r²SCAN predicts that Fe<sub>6</sub>AlGe (P4/mmm, no. 123) has a mean Bader charge (Fe) of -0.19 e, a mean Bader charge (Al) of 1.53 e and a mean Bader charge (Ge) of -0.42 e.
r²SCAN gives Nb<sub>4</sub>Mn<sub>5</sub>Al (P4/mmm, no. 123) a shear modulus of 83.7 GPa, a Young's modulus of 216 GPa, a Poisson ratio of 0.29, a density of 7.65 g/cm³, a hydrostatic bulk modulus of 171 GPa and a universal anisotropy index of 0.09.